Simulation summary

r2SCAN predicts that YMnCo4 (P6/mmm) has a net spin moment of 1.59 Bohr magnetons per atom.